Computed values

Formula & Symmetry & Theory & Result & expt. \\
\hline
Cs2MnI2Cl2 & C2/m & r2SCAN+U+rVV10 & energy above the convex hull 71 meV/atom; crystallographic density D$_x$ 4.04 g/cc; DFT+SOC formation energy -1.679 eV per atom & - \\
chantalite (CaAl$_2$SiO$_4$(OH)$_4$) & - & r2SCAN & energy above the convex hull 4 meV/atom; energy of cohesion 5.35 eV per atom; crystallographic density D$_x$ 2.98 g/cc & density = 2.97 g/cm³ (chantalite, X-ray density from cell) \\